First-principles data

When PbBi3Ge5O14(AsO4) [P1] is calculated with r2SCANh, the calculated band gap with SOC is 2.96 eV, the ρ is 6.10 g/cm3 and the formation energy ΔEcp relative to the most competing phases is 52 meV atom⁻¹. We ran HSE on YAsTe [P4/nmm] and found that its calculated band gap with SOC is 0.00 eV. We ran r²SCAN on MgFeRhIr [F-43m] and found that its calculated band gap with SOC is 0.00 eV. We ran r²SCAN on OsTe2 [Pa-3] and found that its calculated band gap with SOC is 0.00 eV. We ran HSE on a random solid solution of Pb0.25Ge0.75Se [Pnma] and found that its calculated band gap with SOC is 1.33 eV and its calculated direct band gap is 1.54 eV. We ran HSE on Ba3SrCa2W2O12 [P1] and found that its calculated band gap with SOC is 4.43 eV. When LiPt4CdP [P4/mmm] is calculated with HSE, the calculated band gap with SOC is 0.00 eV. When Sn6As2TeS3 [C2/m] is calculated with HSE, the calculated band gap with SOC is 0.00 eV.